Calculated properties

[r²SCAN+rVV10] ScH2Cl (R-3m): energy above hull = 0.0 meV/atom, cohesive energy = 3.83 eV/atom, density = 2.87 g/cm³
[r²SCAN+rVV10] In4Sb3Se (I-42m), (101) surface: work function = 4.27 eV
[r²SCAN+rVV10] zirconium silicon telluride (ZrSiTe) (P4/nmm): interband ε2 (3 eV) = 12, interband ε2 (5 eV) = 13
[r2SCAN] Sc5Ti4N7 (C2/m), isolated O impurity: heat of solution of O on N's site = -6.92 eV, heat of solution of O on N's site at saturation = 0.09 eV, change of volume by one atom of O on N's site = -1.7 Å³